Calculated properties

[r2SCAN+U+rVV10 and r2SCAN+U] NiO2 in P63mc: frequency of the strongest IR mode = 601 cm-1, IIR of the strongest band = 1798 km/mol, IR intensity summed over all modes = 1815 km/mol, frequency of the highest polar LO mode = 698 cm-1
[DFT (r2SCAN)] MgFe9Ga2 in P-3m1: total magnetic moment per atom = 1.87 μB/atom